Ca3In2Ga (Cmmm) | DFT-PBEsol | frequency of the lowest Γ-point optical mode (negative values denote imaginary frequencies) 28.92 cm⁻¹
Ga₄O₈Ti (C2/m), 6 GPa | DFT-r2SCAN | volume 11 Å³ per atom
Bi₂CuF₈ (C2/m) | DFT-PBEsol | frequency of the lowest Γ-point optical mode (negative values denote imaginary frequencies) 63.58 cm⁻¹
Al₄GeSnTe₂ (I4̄), under uniaxial strain of -2.4% in the [110] direction | MACE-MPA-0 (machine-learned potential) | ΔE vs. the undeformed cell 3.080 meV per atom | applied uniaxial stress (σ > 0 for tension) -1.430 GPa